DFT results

We ran Meep, on r2SCAN with the gap of HSE06 on GaAl3N4 (Pm) and found that its wire-grid PER at 193 nm is 7.3 dB and its wire-grid transmittance T at λ = 193 nm is 56 %.

When ScSb (P63/mmc) is calculated with Meep, on r2SCAN+rVV10, the wire-grid PER at 193 nm is 16.9 dB and the wire-grid transmittance T at λ = 193 nm is 29 %.